orthorhombic Ba2O3Pu in Cmc21, #36 by r2SCAN -> unit cell volume 554.6 Å³, number of formula units Z 4, volume per atom 23.11 Å³
orthorhombic HfO4Sr2 in Pbam, #55 by SevenNet-l3i5+D3(BJ) (machine-learned potential) -> unit cell volume (Z = 2) 207.4 Å³
tetragonal SSc2Si2SrY2 in P4/mmm, #123 by r2SCAN -> unit cell volume (8 atoms) 193.8 Å³
tetragonal As2Ba5C in I-42d, #122 by r2SCAN -> unit cell volume 5068 Å³, number of formula units Z 16
tetragonal MnNb2Zr in P4/mmm, #123 by PBEsol -> unit cell volume (Z = 1) 67.06 Å³, volume per atom 16.77 Å³
tetragonal Ga2InP3 in I-4m2, #119 by GFN1-xTB (tight binding) -> unit cell volume 281.0 Å³, number of atoms in the cell 12, volume per atom 23.42 Å³
monoclinic Ba15O64SrTi24 in Cm, #8 by r2SCAN -> unit cell volume (208 atoms) 2989 Å³
LiCu3TiS4 in P-43m by optB86b-vdW -> unit cell volume (9 atoms) 162.9 Å³
trigonal Ga4N3P in P3m1, #156 by GFN1-xTB (tight binding) -> unit cell volume 124.5 Å³, number of formula units Z 1, volume per atom 15.56 Å³
triclinic perovskite bismuth nickelate by r2SCAN+U -> unit cell volume (20 atoms) 236.4 Å³
CsBiTh2O6 in Fm-3m by r2SCANh -> unit cell volume 756.8 Å³, number of formula units Z 4
monoclinic BiLi2S4Sb in P2/m, #10 by r2SCAN -> unit cell volume (Z = 1) 167.9 Å³
orthorhombic HfNb2Si2W in Fmm2, #42 by SCAN+rVV10 -> unit cell volume 384.8 Å³, number of formula units Z 4
rhombohedral Ag2In in R3m, #160 by PBE -> unit cell volume (hexagonal axes) 182.5 Å³, number of formula units Z 3, volume per atom 20.28 Å³
rhombohedral BiLi2NbO6 in R-3, #148 by PBEsol -> unit cell volume (hexagonal axes) 336.7 Å³, number of atoms in the cell 30
hexagonal CuGaY in P63/mmc, #194 by r2SCAN -> unit cell volume 114.8 Å³, number of atoms in the cell 6, volume per atom 19.14 Å³
TlFe(SO4)2 in R-3 by r2SCAN+U -> unit cell volume (hexagonal axes) 503.6 Å³, number of formula units Z 3
B6As5Sb in Pm by MACE-MPA-0+D3(BJ) (machine-learned potential) -> unit cell volume (12 atoms) 171.4 Å³
SrCrO4 in I41/a by r2SCAN -> unit cell volume 331.9 Å³, number of formula units Z 4
Zr2RhAuSn2 in R3m by PBEsol -> unit cell volume (hexagonal axes, 18 atoms) 384.2 Å³, volume per atom 21.35 Å³
Mg3CdO4 in Pm-3m by r2SCAN -> unit cell volume 84.78 Å³, number of formula units Z 1, volume per atom 10.60 Å³
orthorhombic thallium triiodide in Cmcm, #63 by r2SCAN+rVV10 -> unit cell volume 679.8 Å³, number of atoms in the cell 16, volume per atom 42.49 Å³
orthorhombic As2O10SrV2 in Fdd2, #43 by PBE+U -> unit cell volume (Z = 8) 1561 Å³
vacancy-ordered double perovskite cesium zirconium chloride by PBE -> unit cell volume (36 atoms) 1250 Å³